Computed values

Compound	Space group	Functional	Result
L10 PtZn	P4/mmm	DFT-r2SCAN	unit cell volume 28.30 Å³; number of atoms in the cell 2
RhLaTe	P63mc, No. 186	r²SCANh	volume of the unit cell (6 atoms) 146.2 Å³